DFT results

According to r2SCAN, Zr2FePtSb2 [I-42d] has a static dielectric constant κ of 28.1.
According to HSE06, substitutional antimony on the germanium site (site 3 of 4) in ordered Ge0.7Si0.3 [I-4m2, #119] (1 in 21) has a theoretical HOMO-LUMO energy gap ΔE_HL of 0.000 eV.
According to r2SCAN+rVV10, Rb2UO2I4 [C2/m, #12] has an electron occupation of the 4p subshell per rubidium atom of 6.0, an occupied Rb 4p band centre relative to the VBM of -9.92 eV, an electron occupation of the 6d subshell per uranium atom of 2.2, an occupied U 6d band centre relative to the VBM of -3.68 eV, an electron occupation of the 5f subshell per uranium atom of 2.8 and an occupied U 5f band centre relative to the VBM of -2.46 eV.
According to r2SCAN, Ba2Au7Sb [P-4m2, #115] has an unscreened free-carrier plasma energy ħω_p of 3.73 eV, a lowest of the three principal unscreened plasma energies of 2.20 eV, a plasmonic quality factor −ε_1/ε_2 at 633 nm of 0.34, a solar absorptance α_s (opaque) of 42 %, a light transmittance τ_v of a 10 nm layer of 32 % and a bandwidth of hyperbolic dispersion of 0.00 eV.
According to r2SCAN, Rh4Ir4Pt5 [I4/m, #87] has a reflectance (λ = 450 nm) of 76 %, a reflectance (λ = 550 nm) of 79 %, a reflectance (λ = 633 nm) of 80 % and a reflectance (λ = 650 nm) of 80 %.
At the r2SCAN+rVV10 shifted to the HSE06 gap level, Mg2AtBr3 [P-3m1, #164] shows a long-wavelength index of refraction of 1.94, an electronic contribution to the dielectric constant of 3.77, an index of refraction at 589 nm of 1.99, a zero-frequency electronic birefringence Δn(0) of 0.016, a birefringence (λ = 589 nm) of 0.018 and an Abbe value of 28.
According to r2SCAN+rVV10 shifted to the HSE06 gap, Cs4PoS [P4/mmm] has a long-wavelength index of refraction of 1.94, an electronic contribution to the dielectric constant of 3.77, an index of refraction at 589 nm of 2.08, a zero-frequency electronic birefringence Δn(0) of 0.021, a birefringence (λ = 589 nm) of 0.029 and a photon energy at which the direct absorption coefficient reaches 1 μm⁻¹ of 2.90 eV.
According to r2SCAN, the (110) Cr3SnN surface [P-4m2, #115] (half a plane of Cr termination above CrSnN) has an outward relaxation of surface Cr atoms relative to the slab center of -0.29 Å.
At the HSE06 level, RbAgTiCl6 [P312] shows a theoretical E_gap of 2.50 eV.
At the r2SCAN level, Cs8La10N2S17 [Cm, #8] shows a magnetization M of 0.00 μB per atom.
At the r2SCAN level, CaInAlS4 [Cmcm, #63] shows a stiffness coefficient c44 of 7.7 GPa, a stiffness coefficient c55 of 10.9 GPa and a stiffness coefficient c66 of 14.5 GPa.
At the r2SCAN level, Gd2OsIrP2O2 [P-4m2] shows a mean net atomic charge of Gd from Bader analysis of 2.05 e, a mean net atomic charge of Os from Bader analysis of -0.21 e, a mean net atomic charge of Ir from Bader analysis of -0.53 e, a mean net atomic charge of P from Bader analysis of -0.32 e and a mean net atomic charge of O from Bader analysis of -1.36 e.
According to GW (G₀W₀@HSE06), NaAu3TiS4 [P-43m] has a theoretical minimum direct band gap of 1.741 eV.
According to r2SCAN, NbFeNiRh [Pmmm, #47] has a principal component of the electric field gradient at the niobium site of -0.68 ×10²¹ V/m², an EFG asymmetry parameter η at the Nb site of 0.33, a Nb NQCC (absolute value) of 5.26 MHz, a frequency of the uppermost Nb NQR line of 0.869 MHz, a principal component of the electric field gradient at the iron site of 2.88 ×10²¹ V/m² and an EFG asymmetry parameter η at the Fe site of 0.97.
At the r2SCAN level, Y3RhB7 [Cmcm, #63] shows a modulus of rigidity of 141 GPa, a Young's modulus of 331 GPa, a Poisson ratio of 0.18, a calculated density of 5.72 g/cm3, an inverse volume compressibility of 171 GPa and a universal anisotropic index of 0.02.
According to r2SCAN + SOC, Pt3Ge [I4/mcm, #140] (remark: The undoped crystal's own electrons and holes change the coefficient by 10 μV/K or more up to 10²¹ per cm³ at 300 K, up to 10²¹ at 600 K and up to 10²¹ at 900 K, and the second set's often at heavier doping and lower temperature too. Those values hang on the overlap, and on giving electrons and holes the same relaxation time. HSE06 gives these bands no gap) has an undoped Seebeck coefficient at 300 K in the density-of-states scattering model of -40 μV K⁻¹, an undoped Seebeck coefficient at 600 K in the density-of-states scattering model of -44 μV K⁻¹ and an undoped Seebeck coefficient at 900 K in the density-of-states scattering model of -40 μV K⁻¹.
At the r2SCAN level, Hf2TaC3 [Pnma] shows a mean atomic volume of 11.9 A^3/atom.
According to r2SCAN + SOC, hole carriers in SmOCl [P4/nmm, #129] has a thermoelectric power (TEP) at 900 K with doping of 1e+18 per cubic centimetre of 866 μV K⁻¹, a thermoelectric power (TEP) at 900 K with doping of 1e+19 per cubic centimetre of 667 μV K⁻¹, a thermoelectric power (TEP) at 900 K with doping of 1e+20 per cubic centimetre of 469 μV K⁻¹ and a thermoelectric power (TEP) at 900 K with doping of 1e+21 per cubic centimetre of 274 μV K⁻¹.
According to r2SCAN, Zr2O3 [Pnma, #62] has a r²SCAN bandgap excluding SOC of 0.32 eV.
At the r2SCAN+rVV10 with HSE06 band edges level, interstitial Cu in KCuS [Pnma] shows a number of unpaired electrons in the +1 charge state of 0.00, a number of unpaired electrons in the 0 charge state of 1 and a number of unpaired electrons in the -1 charge state of 0.00.
According to DD-RSH-CAM, substitutional oxygen on the arsenic site in orthorhombic SiAs2 (site 4g at 0.17 0.29 0) has an ε(+/0) − E_v of 0.40 eV, an E_c − ε(+/0) of 1.12 eV, an ε(0/-) − E_v of 1.05 eV and an E_c − ε(0/-) of 0.48 eV.
At the r2SCAN + SOC level, Na2YWO4(PO4) [Ibca, #73] shows a spin-orbit-induced spin splitting in the valence band of 0.00 meV, a k-linear spin-splitting coefficient of the valence band of 0.00 eV Å, a conduction band spin-splitting energy of 0.00 meV and a CB spin-splitting coefficient α of 0.00 eV Å.
According to r2SCAN+rVV10, C15H19NO2S [P-1] has a C–H nearest-neighbor distance of 1.08 Å, an O–N nearest-neighbor distance of 1.23 Å, a minimum C–C interatomic distance of 1.33 Å and a C–S nearest-neighbor distance of 1.82 Å.
According to HSE06, the (010) Mn2Co3Si surface [Cmmm, #65] (11.9 Å film) has a density of states within about 0.2 eV of the Fermi energy of 0.299 states/eV per atom, a degree of spin polarisation around E_F of 5.75 % and a largest on-site spin moment of 3.957 μB.
According to r2SCAN+rVV10, SnTe [Cmcm] has a theoretical monolayer band gap of 0.83 eV and a theoretical energy gap of an isolated layer including spin–orbit effects of 0.67 eV.
At the r2SCAN+U level, gillespite-type BaCrSi4O10 shows a per cent change in a-axis length for a unit-cell volume change of 1 per cent of 0.15 and a percentage change in lattice constant c for a volume change of 1% of 0.70.
At the r2SCAN level, Rb3NaBe2F8 [P-3m1, #164] shows an electron mass m* in the basal (ab) plane of 0.52 m_e and an electron effective mass along the c axis of 0.54 m_e.
According to HSE06, Y2AtCl2 [C2/m, #12] has a theoretical direct gap E_g^dir of 1.28 eV, a theoretical E_g (with SOC) of 1.09 eV and a theoretical min. direct gap (incl. SOC) of 1.26 eV.
According to HSE06 + SOC, electron carriers in Ag6SeSF2 [P1, #1] has a thermoelectric power (TEP) at 900 K with doping of 1e+18 per cubic centimetre of -543 μV K⁻¹, a thermoelectric power (TEP) at 900 K with doping of 1e+19 per cubic centimetre of -348 μV K⁻¹ and a thermoelectric power (TEP) at 900 K with doping of 1e+20 per cubic centimetre of -175 μV K⁻¹.
According to r2SCAN+rVV10, a Nb(110) coating on LiYF4(112) (scheelite type) has an equilibrium interface separation d_eq of 2.09 Å.
According to r2SCAN, Li2IrTeSe5 [P21, #4] has a formation energy of -0.56 eV/atom.
According to r2SCAN, ZnAlAsSe [R3m] has a mean atomic volume of 22.8 A^3/atom.